compound  symmetry  case  method  result  experimental value
L12 Pt3Sn  Pm-3m  -  LDA  density of states within about 0.4 eV of the Fermi level 0.349 states/eV per atom  -
CoPd2  Cmcm  up-down-up-down spin configuration  OFR2  density of states within about 0.4 eV of the Fermi level 1.193 states/eV per atom; largest spin moment on one atom 1.932 μB; energy relative to the parallel start 187.5 meV per Co atom  -
La4SbS7  P-4m2  on the lattice of La4AsS7  r2SCAN+SOC  density of states within about 0.4 eV of the Fermi level 0.195 states/eV per atom  -
Ta6Zn2AlIn3  I4mm  -  PBEsol  density of states within about 0.4 eV of the Fermi level 0.425 states/eV per atom  -
Hf6MnAsP  P-6  nonmagnetic calculation  optPBE-vdW  density of states within about 0.4 eV of the Fermi level 0.826 states/eV per atom  -
Ru3Ag2Ni7  P3m1  -  r²SCAN  density of states within about 0.4 eV of the Fermi level 1.184 states/eV per atom; spin polarisation near the Fermi level -37.23 %; largest spin moment on one atom 0.813 μB  -
YMn2Si2  I4/mmm  Fe atom occupying a Mn lattice site (Fe_Mn), 1-in-10 replacement  HSE06  density of states within about 0.4 eV of the Fermi level 0.264 states/eV per atom; spin polarisation near the Fermi level -27.91 %; net spin moment of the cell 37.62 μB; largest spin moment on one atom 4.075 μB  -
Zr5Al2Sb  Fmmm  Pb substituting for Sb, 1 in 4  HSE06  density of states within about 0.4 eV of the Fermi level 0.800 states/eV per atom  -
L12 CrPd3  -  biaxially strained by +1.6% in the (001) plane  WC  density of states within about 0.4 eV of the Fermi level 1.200 states/eV per atom; largest spin moment on one atom 3.099 μB  -
Ti5Ta3C4  R3m  Hf substituting for Ti (site 1 of 3), 1 in 20  HSE06  density of states within about 0.4 eV of the Fermi level 0.434 states/eV per atom  -
B2 MnPd  Pm-3m  -  LDA  density of states within about 0.4 eV of the Fermi level 0.741 states/eV per atom; largest spin moment on one atom 3.715 μB  MnPd (P4/mmm): ordered moment 4.4 μB (for Mn, neutron diffraction)
Nb4MoGa  P4/mcc  -  OFR2  density of states within about 0.4 eV of the Fermi level 1.060 states/eV per atom  -